CsIr(PO4)2 [R-3] by r²SCAN => Ir local moment 0.76 μ_B
Rh4InAs3 [Imm2] by r²SCAN => principal EFG component Vzz at the In site 8.81 ×10²¹ V/m², asymmetry parameter of the electric field gradient at In 0.94, In NQCC (absolute value) 164 MHz, highest In NQR frequency 25.3 MHz
Na2Zn2O3 [P43212] by r²SCAN => net magnetic moment μ 0.00 Bohr magnetons per atom
MgZn2O3 [Immm] by N12 => average volume per atom 9.4 A^3/atom